First-principles data

FeN (iron nitride) [No. 131], double counting: following, kelvin: 600
functional: r²SCAN+DMFT at 600 K
magnetic-ion PDOS normalized to the total DOS at the poorer DMFT gap edge (0 when the gap is absent or determined by a wide band): 0.00 %

pyrochlore Lu₂Sn₂O₇, Ce replacing Lu (CeLu)
functional: r²SCAN with HSE06 band edges
remark: further charges may be stable
PL band width W(300 K) for hole capture by the 0 state: 0.61 eV

Ir(111) on SrF2(110) (fluorite structure)
functional: r²SCAN+rVV10 with HSE06 band edges
n-type Schottky barrier: 4.84 eV

Ga2GeTe [I-42d], at 300 K
functional: r²SCAN+rVV10
median mean free path of heat carriers: 91 nm
median heat-carrier speed: 2.0 km s⁻¹
median relaxation time τ of the heat carriers: 45 ps

C₂₄H₁₂F₈I₂N₆O₂ [No. 2]
functional: r²SCAN+rVV10
hole effective mass at 25° from [101̄]: 11 m0
hole effective mass at 24° from [101]: 26 m0
effective mass of holes at 11° to the b-axis: 47 m0

CaFeO₂Cl (001) [No. 12], Cl-terminated, with Ca beneath, from the bulk band edges
functional: r²SCAN+U
surface ionisation energy: 6.2 eV

BaCr₅Se₈ (barium chromium selenide) [No. 12]
functional: DFT-HSE06
calculated band gap Eg: 0.0 eV

K₂TiO₃ (potassium titanium oxide) [No. 63], hole transport
functional: HSE06 with spin–orbit coupling
Seebeck coefficient at 300 K and a carrier concentration of 1e+18 cm⁻³: 670 μV K⁻¹
Seebeck coefficient at 300 K and a carrier concentration of 1e+19 cm⁻³: 472 μV K⁻¹
Seebeck coefficient at 300 K and a carrier concentration of 1e+20 cm⁻³: 278 μV K⁻¹
Seebeck coefficient at 300 K and a carrier concentration of 1e+21 cm⁻³: 126 μV K⁻¹

Ba2GeBi2 [P21/c]
functional: r²SCAN+rVV10
formation energy from the elements: -0.9 eV atom⁻¹

MgLa₂C₂ (magnesium lanthanum carbide) [No. 139]
functional: DFT-PBEsol
mean atomic volume: 21 A^3/atom

ZnMnAsO [No. 129], spin-parallel state
functional: DFT-HSE06
maximum local spin moment: 4.234 μ_B

Mg₂SeTe [No. 166], uniaxially strained by +1% along [11̄00], zero transverse strain
functional: DFT-r2SCAN
min. optical phonon freq. at Γ (imag. as negative): 73.18 cm⁻¹

Sc₃Se₄ (scandium selenide) [No. 65], (111) facet
functional: DFT-r2SCAN
surface energy: 0.6 J/m2

NiPd4O5 [P42/m], temperature: 300
functional: Boltzmann equation in r²SCAN+U
average frequency-normalised phonon broadening at 300 K from r2SCAN+U Boltzmann transport calculations: 0.56 %
proportion of κ_lat due to intermode phonon tunnelling at 300 K (Boltzmann transport, r²SCAN+U): 0.67 %

TiBr2 [P63mc]
functional: r²SCAN+U+rVV10
TCW: -115 K
experimental value: TiBr2 (phase not stated): Curie-Weiss temperature = -1110 K (90 to 300 K)

La₃Al₂Sn₄ intermetallic [No. 12]
functional: DFT-r2SCAN
stiffness matrix element C46: 19.1 GPa